DFT results

When SrMg2Ge2 (I4/mmm, #139) is calculated with r2SCAN, the volume of the unit cell is 233.7 Å³ and the number of atoms in the cell is 10.
We ran r2SCAN+rVV10 on CsBaTi5NbBi4Sb4 (Fmm2, #42) and found that its unit cell volume is 1678 Å³ and its number of formula units Z is 4.
When Ga4N2PAs (I-42m, #121) is calculated with r2SCAN+SOC, the conventional cell volume is 254.8 Å³ and the number of atoms in the cell is 16.
We ran r2SCAN on Ca2Ir2Sn3 (C2/m, #12) and found that its volume of the conventional unit cell (14 atoms) is 313.6 Å³.
We ran rev-vdW-DF2 on CsBr2F (P4/mmm, #123) and found that its volume of the conventional unit cell (Z = 1) is 131.1 Å³.
We ran r2SCAN+U+rVV10 on MgNiSiO4 (Pnma, #62) and found that its conventional cell volume (28 atoms) is 283.1 Å³ and its volume per atom is 10.11 Å³.
We ran r2SCAN on Ti3Cr2Si3 (C2/m, #12) and found that its unit cell volume is 448.6 Å³ and its number of atoms in the cell is 32.
We ran SCAN+rVV10 on Ba2AuAs (Fm-3m, #225) and found that its volume of the conventional unit cell (Z = 4) is 498.1 Å³.